Computed values

tantalum(110)/Ca2ZnN2(001) interface, coincidence cell 3 by r2SCAN+rVV10 (remark: this method failed a lab check: work of separation) → interfacial work of separation 2.28 J/m2
Pm-3m ZrRh3(100) on Fm-3m Cu(100), fit 2 by r2SCAN+rVV10 → interfacial work of separation 3.51 J/m2, minimum distance across the interface d_min 2.39 Å, work function difference (ZrRh3 minus Cu) 0.337 eV
strontium oxide (100)/tellurium(10-10) interface by r2SCAN+rVV10 → interfacial work of separation 0.443 J/m2, minimum distance across the interface d_min 2.24 Å, interfacial dipole energy -1.59 eV
CuAl(001)/LaCuO2(01-12) interface by r2SCAN+rVV10 (remark: this method failed a lab check: work of separation) → interfacial work of separation 1.37 J/m2
tungsten(110) coating on C49-structured titanium disilicide (001) by r2SCAN+rVV10 (remark: this method failed its lab check) → interfacial work of separation 4.28 J/m2, work of adhesion (capped at twice the metal surface energy) 4.28 J/m2, contact angle 85 deg
gadolinium titanate (100)/zinc-blende boron nitride (100) interface by r2SCAN+rVV10 → interfacial work of separation 2.69 J/m2, minimum distance across the interface d_min 1.38 Å, interfacial dipole energy -0.24 eV
P63/mmc Hf(0001) on Fm-3m Li3Sb(111) by r2SCAN+rVV10 (remark: this method failed a lab check: work of separation) → interfacial work of separation 1.41 J/m2
beryllium sulfide (110)/strontium titanate (110) interface by r2SCAN+rVV10 → interfacial work of separation 1.11 J/m2, minimum distance across the interface d_min 1.53 Å, interfacial dipole energy 1.24 eV